Computed values

Q: What does r²SCAN give for ordered YAgSe₁.₅S₀.₅ (Cm, no. 8)?
A: The C_V at 50 K is 42.0 J/(mol K), the C_V at 100 K is 73.6 J/(mol K), the C_V at 200 K is 91.6 J/(mol K), the C_V at 298 K is 96.0 J/(mol K), the C_V at 600 K is 98.8 J/(mol K) and the C_V at 1000 K is 99.6 J/(mol K).

Q: What does r²SCAN give for Ag2GeTeO6 (R3)?
A: The entropy of lattice vibrations at 50 K is 31 J/(mol K), the entropy of lattice vibrations at 100 K is 79 J/(mol K), the entropy of lattice vibrations at 200 K is 162 J/(mol K), the entropy of lattice vibrations at 298 K is 231 J/(mol K), the entropy of lattice vibrations at 600 K is 381 J/(mol K) and the entropy of lattice vibrations at 1000 K is 502 J/(mol K).

Q: What does r²SCAN give for PdAu2O4 (P4/ncc)?
A: The entropy of lattice vibrations at 50 K is 12.6 J/(mol K), the entropy of lattice vibrations at 100 K is 43.4 J/(mol K), the entropy of lattice vibrations at 200 K is 102.9 J/(mol K), the entropy of lattice vibrations at 298 K is 151.9 J/(mol K), the entropy of lattice vibrations at 600 K is 256.9 J/(mol K) and the entropy of lattice vibrations at 1000 K is 342.3 J/(mol K).

Q: What does PBEsol, harmonic, at constant volume give for Fe₄Ge₄Ho₃ (Immm, no. 71)?
A: The harmonic C_v(298 K) from PBEsol is 258 J/(mol K).

Q: What does r²SCAN give for Au₂Ba₈NPd (Cmmm, no. 65)?
A: The E_above_hull is 45 meV/atom, the atomisation energy per atom is 3.17 eV/atom, the density of states at the Fermi level is 0.72 per eV per atom, the bare Sommerfeld coefficient is 20.3 mJ/(mol K²), the crystal density is 5.19 g/cm^3 and the heat of formation with spin-orbit effects included is -0.496 eV/atom.

Task: estimate the PBEsol+DMFT result for NiSb₄Te₇ (P3̄m1, no. 164).
Answer: γ_el 23.44 mJ/(mol K²)

Q: What does r2SCAN+rVV10 give for SbTe₂Y₃ (P3̄m1, no. 164)?
A: The E_above_hull is 14 meV/atom, the atomisation energy per atom is 5.00 eV/atom, the density of states at the Fermi level is 0.48 per eV per atom, the bare Sommerfeld coefficient is 6.78 mJ/(mol K²), the crystal density is 6.11 g/cm^3 and the heat of formation with spin-orbit effects included is -1.524 eV/atom.

Q: What does PBEsol+DMFT give for Nb₂SnTe₆ (C2/m, no. 12)?
A: The γ_el is 9.639 mJ/(mol K²).

Task: estimate the r²SCAN result for SmOs2B2 (Fddd) (remark: 4f levels left out).
Answer: E_above_hull 0.0 meV/atom, density of states at the Fermi level 0.31 per eV per atom, bare Sommerfeld coefficient 3.70 mJ/(mol K²), crystal density 12.36 g/cm^3 and heat of formation with spin-orbit effects included -0.530 eV/atom

Task: estimate the r2SCAN+rVV10 result for amorphous Te₀.₈In₀.₂ (remark: a learned potential made the glass).
Answer: vibrational entropy at 300 K 6.06 k_B per atom and phonon zero-point energy 17.1 meV/atom

Task: estimate the PBEsol+DMFT result for the (100) surface of Ti2IrO5 (C2/m) (9.6 Å film).
Answer: γ_el 7.584 mJ/(mol K²)

Task: estimate the PBEsol+DMFT result for Ni₅S (C2/m, no. 12).
Answer: γ_el 27.846 mJ/(mol K²)

Q: What does PBEsol+DMFT give for Co₃Ni (P6₃/mmc, no. 194)?
A: The γ_el is 86.84 mJ/(mol K²).

Q: What does r²SCAN give for Ti4NbNi (P4/mmm)?
A: The E_above_hull is 63 meV/atom, the atomisation energy per atom is 5.05 eV/atom, the density of states at the Fermi level is 1.09 per eV per atom, the bare Sommerfeld coefficient is 15.36 mJ/(mol K²) and the crystal density is 5.91 g/cm^3.

Q: What does r²SCAN give for Ag₂Au₅Pt₄ (P1̄, no. 2)?
A: The E_above_hull is 21 meV/atom, the atomisation energy per atom is 4.16 eV/atom, the density of states at the Fermi level is 0.38 per eV per atom, the bare Sommerfeld coefficient is 9.8 mJ/(mol K²), the crystal density is 18.04 g/cm^3 and the heat of formation with spin-orbit effects included is -0.016 eV/atom.

Task: estimate the r²SCAN result for Ba₂CuO₆W (I4/mmm, no. 139).
Answer: entropy of lattice vibrations at 50 K 21 J/(mol K), entropy of lattice vibrations at 100 K 72 J/(mol K), entropy of lattice vibrations at 200 K 168 J/(mol K), entropy of lattice vibrations at 298 K 242 J/(mol K), entropy of lattice vibrations at 600 K 397 J/(mol K) and entropy of lattice vibrations at 1000 K 520 J/(mol K)